## Ba2BiScO5 (barium bismuth scandium oxide) (Cmc2_1, orthorhombic)
r2SCAN meta-GGA results
average electronic permittivity ε_el: 4.68

## AgHg2GaS4 (silver mercury gallium sulfide) (I-42m, tetragonal)
r2SCAN meta-GGA results
average electronic permittivity ε_el: 7.98

## KSc(SO4)2 (P-3m1)
r2SCAN meta-GGA results
average electronic permittivity ε_el: 2.54

## high-temperature Ru2Ge3
r2SCAN meta-GGA results
average electronic permittivity ε_el: 23.10

## ordered In0.875Al0.125As (F-43m, cubic)
r²SCAN+rVV10 and r²SCAN results
average electronic permittivity ε_el: 11.97

## Ti2Sr3O5F4 (I4/mmm, tetragonal)
r2SCAN meta-GGA results
average electronic permittivity ε_el: 4.15

## Sr2PdO3 (Immm)
r2SCAN meta-GGA results
average electronic permittivity ε_el: 5.07